Li₂AgZnF₈ (Cmmm); r2SCAN; formation energy relative to the convex hull: 28 meV atom⁻¹; E_coh: 3.31 eV per atom; electronic density of states at the Fermi level N(EF): 0.28 per eV per atom; bare electronic specific heat coefficient γ: 7.9 mJ/(mol K²); density: 4.21 g/cm3
CaPt₂In₂ (P2₁/m); r2SCAN; formation energy relative to the convex hull: 48 meV atom⁻¹; E_coh: 4.43 eV per atom; electronic density of states at the Fermi level N(EF): 0.40 per eV per atom; bare electronic specific heat coefficient γ: 4.70 mJ/(mol K²); density: 9.74 g/cm3; formation energy with SOC: -0.745 eV per atom
ZrRh4Sn3 (I4/mmm); r2SCAN; formation energy relative to the convex hull: 115 meV atom⁻¹; E_coh: 5.20 eV per atom; electronic density of states at the Fermi level N(EF): 0.60 per eV per atom; bare electronic specific heat coefficient γ: 11.36 mJ/(mol K²); density: 10.5 g/cm3; formation energy with SOC: -0.544 eV per atom
Ca₂Pd₆BSb (R3̄m); r2SCAN; formation energy relative to the convex hull: 59 meV atom⁻¹; E_coh: 4.39 eV per atom; electronic density of states at the Fermi level N(EF): 0.43 per eV per atom; bare electronic specific heat coefficient γ: 10.2 mJ/(mol K²); density: 7.56 g/cm3; formation energy with SOC: -0.638 eV per atom
Sc₅Hf (Amm2); r2SCAN; formation energy relative to the convex hull: 32 meV atom⁻¹; E_coh: 4.39 eV per atom; electronic density of states at the Fermi level N(EF): 1.10 per eV per atom; bare electronic specific heat coefficient γ: 15.48 mJ/(mol K²); density: 4.59 g/cm3; formation energy with SOC: 0.029 eV per atom
Ba₂Zr₂O₅ (Imma); r2SCAN; formation energy relative to the convex hull: 102 meV atom⁻¹; E_coh: 6.52 eV per atom; electronic density of states at the Fermi level N(EF): 0.05 per eV per atom; bare electronic specific heat coefficient γ: 0.99 mJ/(mol K²); density: 5.96 g/cm3
Rb₂UNp₂Te₆ (C2/m); r2SCAN+rVV10; formation energy relative to the convex hull: 32 meV atom⁻¹; E_coh: 4.25 eV per atom; electronic density of states at the Fermi level N(EF): 0.09 per eV per atom; bare electronic specific heat coefficient γ: 2.2 mJ/(mol K²); density: 6.06 g/cm3; formation energy with SOC: -1.257 eV per atom
Mg₃Rh₅P₂ (P4/mbm); r2SCAN; formation energy relative to the convex hull: 0.0 meV atom⁻¹; E_coh: 4.65 eV per atom; electronic density of states at the Fermi level N(EF): 0.28 per eV per atom; bare electronic specific heat coefficient γ: 6.6 mJ/(mol K²); density: 7.31 g/cm3
Dy₅Mn₂O₁₂ (C2/m); r2SCAN+U; formation energy relative to the convex hull: 6 meV atom⁻¹; electronic density of states at the Fermi level N(EF): 0.37 per eV per atom; bare electronic specific heat coefficient γ: 16.7 mJ/(mol K²); density: 7.75 g/cm3; μ_net without 4f moments: 5 μB per formula unit
Mg₂Co₂Ga (Immm); r2SCAN; formation energy relative to the convex hull: 136 meV atom⁻¹; E_coh: 3.15 eV per atom; electronic density of states at the Fermi level N(EF): 0.40 per eV per atom; bare electronic specific heat coefficient γ: 4.75 mJ/(mol K²); density: 5.09 g/cm3
Li₂MnScSe₄ (P2/m); r2SCAN; formation energy relative to the convex hull: 22 meV atom⁻¹; E_coh: 3.97 eV per atom; electronic density of states at the Fermi level N(EF): 0.20 per eV per atom; bare electronic specific heat coefficient γ: 3.84 mJ/(mol K²); density: 4.50 g/cm3
Y₂RhSi₃ (P6/mmm); r2SCAN; formation energy relative to the convex hull: 0.0 meV atom⁻¹; E_coh: 5.61 eV per atom; electronic density of states at the Fermi level N(EF): 0.41 per eV per atom; bare electronic specific heat coefficient γ: 5.88 mJ/(mol K²); density: 5.27 g/cm3
Hf₅Zr₅Sb₆ (Amm2); r2SCAN; formation energy relative to the convex hull: 49 meV atom⁻¹; E_coh: 5.36 eV per atom; electronic density of states at the Fermi level N(EF): 0.70 per eV per atom; bare electronic specific heat coefficient γ: 26.6 mJ/(mol K²); density: 9.75 g/cm3; formation energy with SOC: -0.645 eV per atom
Rh2AuGa (P4/mmm); r2SCAN; formation energy relative to the convex hull: 65 meV atom⁻¹; E_coh: 4.59 eV per atom; electronic density of states at the Fermi level N(EF): 0.69 per eV per atom; bare electronic specific heat coefficient γ: 6.52 mJ/(mol K²); density: 13.38 g/cm3; formation energy with SOC: -0.309 eV per atom
MgPd₄Au₄ (I4/mmm); r2SCAN; formation energy relative to the convex hull: 10 meV atom⁻¹; E_coh: 3.84 eV per atom; electronic density of states at the Fermi level N(EF): 0.32 per eV per atom; bare electronic specific heat coefficient γ: 6.84 mJ/(mol K²); density: 14.17 g/cm3; formation energy with SOC: -0.309 eV per atom
Ca3IrZn (P21/c); r2SCAN; formation energy relative to the convex hull: 46 meV atom⁻¹; E_coh: 3.28 eV per atom; electronic density of states at the Fermi level N(EF): 0.65 per eV per atom; bare electronic specific heat coefficient γ: 7.70 mJ/(mol K²); density: 4.79 g/cm3; formation energy with SOC: -0.297 eV per atom